r²SCAN gives B2O3 (P212121) a volume of the unit cell (Z = 4) of 143.4 Å³. r2SCAN+rVV10 predicts that Ra1 S2 Se1 V1 (Amm2) has a volume of the unit cell of 478.4 Å³ and a number of formula units Z of 4. r²SCAN gives Ag2 O7 W2 (P-1) a volume of the unit cell (Z = 2) of 300.5 Å³. MACE-MPA-0 (machine-learned potential) gives Sr2CaWO6 (I4/m) a volume of the unit cell of 287.5 Å³ and a number of atoms in the cell of 20. GGA-PBEsol predicts that B2 N1 P1 (R3m) has a volume of the unit cell (hexagonal axes) of 104.4 Å³ and a number of atoms in the cell of 12. MACE-MPA-0 (machine-learned potential) gives Mn1 Sc1 Si1 (P4/nmm) a volume of the unit cell of 96.81 Å³ and a number of atoms in the cell of 6. MACE-MPA-0 (machine-learned potential) gives hexagonal Gd2O2S (P-3m1) a volume of the unit cell (Z = 1) of 86.62 Å³. r²SCAN predicts that Ba1 K2 O7 Ta2 (I4/mmm) has a volume of the unit cell (Z = 2) of 353.5 Å³. GGA-PBE gives Co1 La2 Mn1 O6 (C2/m) a volume of the unit cell (20 atoms) of 237.0 Å³. DFT-LDA gives As1 Br2 Cr2 I1 (Pmm2) a volume of the unit cell of 142.3 Å³ and a number of atoms in the cell of 6. PBEsol+D3 gives Al1 Ga5 P4 Sb2 (P3m1) a volume of the unit cell (12 atoms) of 272.6 Å³. GGA-PBEsol predicts that Pb2CoZnO2Se2 (P3m1) (remark: not the ground state) has a volume of the unit cell (Z = 1) of 158.0 Å³ and a volume per atom of 19.75 Å³. GGA-PBEsol gives Mo2 Nb3 Ru1 (P4/mmm) a volume of the unit cell of 96.27 Å³, a number of atoms in the cell of 6 and a volume per atom of 16.05 Å³. r2SCAN+rVV10 gives B2 RbF a volume of the unit cell of 37.42 Å³ and a number of formula units Z of 1. GGA-PBEsol predicts that CdCu2O3 (Cmmm) has a volume of the unit cell (Z = 2) of 137.9 Å³. r²SCAN gives Rh3 W1 (P63/mmc) a volume of the unit cell of 112.3 Å³ and a number of atoms in the cell of 8.